{"formula": "FeTaGe", "sg": "Pnma, No. 62", "xc": "r2SCAN", "g(EF) [per eV per atom]": 0.44}